Calculated properties

compound  symmetry  case  functional  mean atomic volume [Å3/atom]
Co₆PtPd  Cm, monoclinic  -  EAM (force field)  12.1
K2TcI4Br2  C2/m  -  r²SCAN+rVV10  35.4
Ge₃ReO₈  Pmn2₁, orthorhombic  -  HSE06  9.7
NdPdBi₂  P4/nmm, tetragonal  -  r²SCAN+rVV10  26.1
Ge₀.₆₁₉Sn₀.₃₈₁O₂  P4₂/mnm, tetragonal  disordered solid solution  r2SCAN  10.3
Rb₂RhF₅  P4/mmm, tetragonal  -  r2SCAN  19.1
Ca2La2Zn2Al  R-3m  2 + 2 superlattice  PET-OMat-S (machine-learned potential)  28.8
Nd₂O₂(CO₃)  Cmcm, orthorhombic  -  r²SCAN+rVV10  13.5